According to SevenNet-l3i5 (machine-learned potential), HfGeTe (space group P4/nmm, no. 129) has an E_f of -0.67 eV atom⁻¹. At the PET-MAD-S 1.6 (machine-learned potential) level, TaV5C3 (space group R3) shows an E_f of -0.59 eV atom⁻¹. According to r2SCAN+rVV10, ordered Cs0.375Rb0.625H (space group R-3m, no. 166) has an E_f of -0.28 eV atom⁻¹. According to DFT-r2SCAN, a random alloy of C0.933Sn0.067 (space group Fd-3m) (remark: Its mixing energy is beyond any such alloy's, so the calculation probably failed) has an E_f of 0.84 eV atom⁻¹. At the r2SCAN+U level, a disordered solid solution of Sr3V1.75Ti0.25O7 (space group I4/mmm, no. 139) shows an E_f of -3.04 eV atom⁻¹. According to r2SCAN+rVV10, palladium disulfide (space group C2/m, no. 12) has an E_f of -0.29 eV atom⁻¹. Measurements on PdS2 (Pbca) find a formation enthalpy of -81.2 kJ/mol, or -0.281 eV/atom (298 K). At the DFT-r2SCAN level, Sc2OS2 (space group Cmc21, no. 36) (remark: doubtful: it includes the strain energy of another functional's geometry) shows an E_f of -2.67 eV atom⁻¹. At the DFT (LDA) level, SnZnSe2 (space group R3m, no. 160) (remark: doubtful: it includes the strain energy of another functional's geometry) shows an E_f of -0.38 eV atom⁻¹.